tarbuttite (HO5PZn2) / DFT (PBE) / unit cell volume (Z = 2): 204.5 Å³ / volume per atom: 11.36 Å³
orthorhombic FIO2Tl2 (Pmm2) / rVV10 / unit-cell volume: 124.4 Å³ / number of formula units Z: 1
tetragonal AlCuTa2 (I4/mmm) / SevenNet-l3i5 (machine-learned potential) / unit-cell volume (8 atoms): 126.6 Å³
hexagonal Hf2IrTa3 (P63/mmc) / r2SCAN meta-GGA / conventional cell volume (Z = 2): 227.8 Å³
δ-NW / MS2 / unit cell volume (2 atoms): 20.12 Å³ / volume per atom: 10.06 Å³
monoclinic I6In2K3Tl (Cm) / SevenNet-l3i5 (machine-learned potential) / volume of the unit cell (Z = 2): 1098 Å³ / volume per atom: 45.75 Å³
orthorhombic AsCuNa2 (Cmcm) / r2SCAN+rVV10 / cell volume: 325.8 Å³ / number of atoms in the cell: 16
trigonal BaO8TiV2 (P-3m1) / r2SCAN meta-GGA / volume of the unit cell (Z = 1): 186.7 Å³
tetragonal AsTaZr (I4/mmm) / r2SCAN meta-GGA / conventional cell volume (12 atoms): 220.8 Å³
orthorhombic Cu5PdTiY (Pmm2) / HSE06 hybrid DFT / cell volume V: 120.6 Å³ / number of atoms in the cell: 8 / volume per atom: 15.08 Å³
hexagonal Co3InSn2 (P6/mmm) / r2SCAN meta-GGA / unit cell volume: 103.0 Å³ / number of atoms in the cell: 6
orthorhombic P2SiZn (Pna21) / HSE06 hybrid DFT / volume of the conventional unit cell: 305.3 Å³ / number of formula units Z: 4
monoclinic Ag3Pt4 (Cm) / r2SCAN meta-GGA / conventional cell volume: 223.6 Å³ / number of atoms in the cell: 14
rhombohedral In2Ni3Sn (R32) / DFT (PBEsol) / conventional cell volume (hexagonal axes, Z = 6): 609.4 Å³
TaPdGe (P63mc) / DFT-LDA / unit-cell volume: 91.89 Å³ / number of formula units Z: 2
CsGeB3O7 (Pna21) / r2SCAN meta-GGA / cell volume (Z = 4): 665.3 Å³ / volume per atom: 13.86 Å³
Ta2Sb2SO (P-1) / MACE-MPA-0 (machine-learned potential) / unit cell volume: 247.8 Å³ / number of formula units Z: 2
Al6Ge (P21/m) / r2SCAN meta-GGA / unit cell volume (Z = 10): 1200 Å³
tetragonal AgAlSiTe4 (I-4) / r2SCAN+rVV10 / unit cell volume: 437.4 Å³ / number of atoms in the cell: 14 / volume per atom: 31.24 Å³
NbMo5W2 (P-4m2) / vdW-DF3-opt2 / unit cell volume (8 atoms): 128.9 Å³
Pb2HfNbO6 (I4mm) / DFT (PBEsol) / unit cell volume (20 atoms): 271.9 Å³
Nb4Ge3Sn (Pm) / DFT (PBEsol) / unit cell volume: 149.6 Å³ / number of atoms in the cell: 8 / volume per atom: 18.70 Å³
SnNS3 (R-3) / r2SCAN+rVV10 / cell volume (hexagonal axes, 30 atoms): 599.4 Å³
cubic Na3SbSe4 / CHGNet 0.3.0 (machine-learned potential) / unit-cell volume (16 atoms): 433.9 Å³
RbRaBr3 (Pnma) / r2SCAN meta-GGA / unit cell volume (Z = 4): 779.6 Å³
RuO3 (P6322) / r2SCAN meta-GGA / unit cell volume: 83.84 Å³ / number of atoms in the cell: 8
AuAl (Fd-3m) / DFT-LDA / cell volume (Z = 8): 264.2 Å³
orthorhombic Hf2In3Zr (Cmmm) / HSE06 hybrid DFT / cell volume V: 259.3 Å³ / number of atoms in the cell: 12 / volume per atom: 21.61 Å³
LaPdCuCd (R3m) / HISS+SOC / unit cell volume (hexagonal axes, Z = 3): 264.3 Å³ / volume per atom: 22.03 Å³
cubic Cu4MgTa (F-43m) / DFT (PBEsol) / cell volume (Z = 4): 324.0 Å³
LaAl (Cmcm) / DFT (PBE) / cell volume: 425.0 Å³ / number of atoms in the cell: 16 / volume per atom: 26.56 Å³
triclinic Ca3Sr7 (P-1) / r2SCAN meta-GGA / unit cell volume: 523.3 Å³ / number of formula units Z: 1 / volume per atom: 52.33 Å³